Calculated properties

Within r²SCAN+U+rVV10, CaI8Mn2Rb [P-3, No. 147] is found to have a Vzz(Rb) of -0.07 ×10²¹ V/m², a Rb quadrupolar asymmetry parameter ηQ of 0.00, an absolute value of eQV_zz/h at the rubidium nucleus of 0.215 MHz, a highest pure quadrupole resonance frequency of rubidium of 0.107 MHz, a Vzz(Ca) of -0.43 ×10²¹ V/m² and a Ca quadrupolar asymmetry parameter ηQ of 0.00.
Within r²SCAN+U+rVV10, iron tetrachloride [Cmmm, No. 65] is found to have a Vzz(Fe) of -2.58 ×10²¹ V/m² and a Fe quadrupolar asymmetry parameter ηQ of 0.27.
Within r2SCAN meta-GGA, Mg6O8Si [Fm-3m, No. 225] is found to have a Vzz(Mg) of 0.97 ×10²¹ V/m², a Mg quadrupolar asymmetry parameter ηQ of 0.46, an absolute value of eQV_zz/h at the magnesium nucleus of 4.65 MHz, a highest pure quadrupole resonance frequency of magnesium of 1.34 MHz and a Vzz(Si) of 0.00 ×10²¹ V/m².
FeMgO8Se2 [I-4m2, No. 119] was studied in r²SCAN+U, where its Vzz(Mg) equals -0.079 ×10²¹ V/m², its Mg quadrupolar asymmetry parameter ηQ equals 0.00, its absolute value of eQV_zz/h at the magnesium nucleus equals 0.380 MHz, its highest pure quadrupole resonance frequency of magnesium equals 0.114 MHz, its Vzz(Fe) equals 21.7 ×10²¹ V/m² and its Fe quadrupolar asymmetry parameter ηQ equals 0.00.
F5SiTl [Imm2, No. 44] was studied in r2SCAN meta-GGA, where its Vzz(Tl) equals -7.09 ×10²¹ V/m², its Tl quadrupolar asymmetry parameter ηQ equals 0.08, its Vzz(Si) equals -0.86 ×10²¹ V/m² and its Si quadrupolar asymmetry parameter ηQ equals 0.99.
Within r²SCAN+rVV10, CdZnSe2 [Pnma] is found to have a Vzz(Cd) of 14.4 ×10²¹ V/m², a Cd quadrupolar asymmetry parameter ηQ of 0.45, a Vzz(Zn) of -1.02 ×10²¹ V/m², a Zn quadrupolar asymmetry parameter ηQ of 0.62, an absolute value of eQV_zz/h at the zinc nucleus of 3.00 MHz and a highest pure quadrupole resonance frequency of zinc of 0.846 MHz.
Within r²SCAN+U, Ag2MnO6P [C2/m, No. 12] is found to have a Vzz(Ag) of -5.90 ×10²¹ V/m², an Ag quadrupolar asymmetry parameter ηQ of 0.80, a Vzz(Mn) of 6.88 ×10²¹ V/m², a Mn quadrupolar asymmetry parameter ηQ of 0.85, an absolute value of eQV_zz/h at the manganese nucleus of 54.9 MHz and a highest pure quadrupole resonance frequency of manganese of 14.9 MHz.
Within r2SCAN meta-GGA, Ta6CrAl [Pm-3] is found to have a Vzz(Ta) of 25.5 ×10²¹ V/m², a Ta quadrupolar asymmetry parameter ηQ of 0.69, an absolute value of eQV_zz/h at the tantalum nucleus of 1952 MHz, a highest pure quadrupole resonance frequency of tantalum of 397 MHz, a Vzz(Cr) of 0.00 ×10²¹ V/m² and a Vzz(Al) of 0.00 ×10²¹ V/m².